Simulation summary

Compound & Space group & Theory & Result & experimental value \\
\hline
SrIrGa2 & Cmcm & DFT (r2SCAN) & energy above the ground-state hull 28 meV atom⁻¹; cohesive energy Ec 4.27 eV per atom; DOS at EF 0.48 per eV per atom; bare Sommerfeld coefficient 4.52 mJ/(mol K²); D_calc 8.11 g/cc; formation energy with SOC -0.610 eV per atom & - \\
Na2CaBiF8 & Pmmm & DFT (r2SCAN) & energy above the ground-state hull 77 meV atom⁻¹; cohesive energy Ec 4.10 eV per atom; DOS at EF 0.21 per eV per atom; bare Sommerfeld coefficient 5.9 mJ/(mol K²); D_calc 4.59 g/cc; formation energy with SOC -2.918 eV per atom & - \\
Co1 La8 Rh3 & R-3m, No. 166 & DFT (r2SCAN) & energy above the ground-state hull 47 meV atom⁻¹; cohesive energy Ec 4.82 eV per atom; DOS at EF 0.88 per eV per atom; bare Sommerfeld coefficient 25.0 mJ/(mol K²); D_calc 6.48 g/cc & - \\
Mn1 Pt14 Ti1 & P4/mmm, No. 123 & DFT (r2SCAN) & energy above the ground-state hull 33 meV atom⁻¹; cohesive energy Ec 5.84 eV per atom; DOS at EF 1.11 per eV per atom; bare Sommerfeld coefficient 41.8 mJ/(mol K²); D_calc 19.42 g/cc; formation energy with SOC -0.363 eV per atom & - \\
Rh2FeAl & P4/mmm & DFT (r2SCAN) & energy above the ground-state hull 6 meV atom⁻¹; cohesive energy Ec 5.50 eV per atom; DOS at EF 0.27 per eV per atom; bare Sommerfeld coefficient 2.52 mJ/(mol K²); D_calc 9.06 g/cc & - \\
Ag1 Br5 Cu1 Rb2 & Cmc2₁, No. 36 & r2SCAN+U+rVV10 & energy above the ground-state hull 47 meV atom⁻¹; DOS at EF 0.59 per eV per atom; bare Sommerfeld coefficient 12.60 mJ/(mol K²); D_calc 4.45 g/cc & - \\
Al1 B1 Ca2 Pt6 & R-3m, No. 166 & DFT (r2SCAN) & energy above the ground-state hull 91 meV atom⁻¹; cohesive energy Ec 5.67 eV per atom; DOS at EF 0.38 per eV per atom; bare Sommerfeld coefficient 9.0 mJ/(mol K²); D_calc 12.13 g/cc; formation energy with SOC -0.828 eV per atom & - \\
TaNb9 & P4/mmm & DFT (r2SCAN) & energy above the ground-state hull 2 meV atom⁻¹; cohesive energy Ec 6.58 eV per atom; DOS at EF 1.38 per eV per atom; bare Sommerfeld coefficient 32.6 mJ/(mol K²); D_calc 9.37 g/cc; formation energy with SOC 0.000 eV per atom & Nb0.9Ta0.1 (alloy, Im-3m): Sommerfeld coefficient = 7.85 mJ/(mol K²) \\